Calculated properties

According to r2SCAN+rVV10, S3Sn2Tl2 in C2/c has a mean Bader basin volume V_Bader of Tl of 30.4 Å³, a mean Bader basin volume V_Bader of Sn of 25.4 Å³ and a mean Bader basin volume V_Bader of S of 26.6 Å³.
According to r2SCAN, ordered Zr2CSe0.5S0.5 in P-6m2 has a stiffness coefficient c11 of 298 GPa, a stiffness coefficient c12 of 88.7 GPa, a stiffness coefficient c13 of 100 GPa, a stiffness coefficient c33 of 320 GPa and a stiffness coefficient c44 of 133 GPa.
At the r2SCAN level, BaEuLiO3 in Cmcm shows an electric field gradient Vzz at Li of -0.087 ×10²¹ V/m², a η of the EFG at Li of 0.35, an unsigned quadrupole coupling constant (QCC) of Li of 0.084 MHz, a maximum lithium nuclear quadrupole resonance (NQR) frequency of 0.043 MHz, an electric field gradient Vzz at Ba of -4.33 ×10²¹ V/m² and a η of the EFG at Ba of 0.09.
According to r2SCAN+rVV10, ClI4Pa in I4/m has an average volume per atom of 42.1 A^3/atom.
At the r2SCAN0 level, pyrite ferrous disulfide shows a single-crystal elastic constant C33 of 341 GPa, a single-crystal elastic constant C44 of 119 GPa and a single-crystal elastic constant C66 of 119 GPa. Measurements on FeS2 (Pa-3) find a C44 of 109.4 GPa (cubic, single crystal).
At the LDA level, CuIn in P63/mmc (under 5 GPa pressure) shows a min. optical phonon freq. at Γ (imag. as negative) of 121.1 cm⁻¹.
At the r2SCAN+rVV10 level, ordered BaSe0.2S0.8 in Immm shows an rms vibrational amplitude of barium along a single axis at T = 298 K of 0.099 Å, an rms vibrational amplitude of selenium along a single axis at T = 298 K of 0.102 Å and an rms vibrational amplitude of sulfur along a single axis at T = 298 K of 0.105 Å.
According to r2SCAN+rVV10, GaS3Sn in P21 has a mean Bader basin volume V_Bader of Ga of 12.9 Å³, a mean Bader basin volume V_Bader of Sn of 17.9 Å³ and a mean Bader basin volume V_Bader of S of 28.0 Å³.
According to r2SCAN, Cd4Li8Sr in I4/mmm has a lightness (L*) of 91, a CIE a* of -1, a CIELAB b* of 6 and a C* (CIELAB color) of 6.
According to r2SCAN+rVV10, the cubic TbMg(110)/monoclinic Lu2Si2O7(110) interface (remark: this method failed a lab check: work of separation) has a W_sep of 1.09 J/m².
At the r2SCAN level, Cs2LiO4P in Cmc21 (remark: signs depend on the cell's orientation) shows an EO coefficient r33 of 2.48 pm/V, an EO coefficient r13 of -2.36 pm/V, an EO coefficient r51 of -2.12 pm/V, an EO coefficient r42 of 0.47 pm/V and an EO coefficient r23 of 0.16 pm/V.
At the r2SCAN+rVV10 level, BaCaMgAsP in Cmc21 shows an electron occupation of the 5p subshell per barium atom of 6.0, a barycentre of the filled part of the Ba 5p band referenced to the valence band edge Ev of -13.25 eV, an electron occupation of the 4s subshell per arsenic atom of 1.8, a barycentre of the filled part of the As 4s band referenced to the valence band edge Ev of -9.70 eV, an electron occupation of the 4p subshell per arsenic atom of 5.0 and a barycentre of the filled part of the As 4p band referenced to the valence band edge Ev of -1.57 eV.
At the r2SCAN level, a neutral Sb vacancy in HfZrCSb in P63mc (32-atom cell, from the pure elements) shows an E_form of 2.08 eV.
At the r2SCAN+rVV10 shifted to the HSE06 gap level, Ag4HfSe4 in I-42m shows a calculated blueshift of the absorption onset from the bandgap of 0.49 eV, a lowest photon energy with direct absorption coefficient α_dir ≥ 10 μm⁻¹ of 3.45 eV, a 589 nm absorption coefficient due to k-conserving transitions of 0.00 per μm and a maximum theoretical PV efficiency for a 0.5-micrometer-thick absorber (direct absorption only) of 11.6 %.
According to r2SCAN+SOC, Cr4Mo3V in Pmmm has an anisotropy constant K of 0.035 MJ/m³, a magnetic anisotropy energy (MAE) of 0.0047 meV per magnetic atom and a spin-only saturation magnetization μ₀M_s of 0.11 T.
At the r2SCAN level, B2Nb5Sn in I4/mcm shows an electron occupation of the 2p subshell per boron atom of 2.5 and a barycentre of the filled part of the B 2p band referenced to the Fermi energy of -3.10 eV.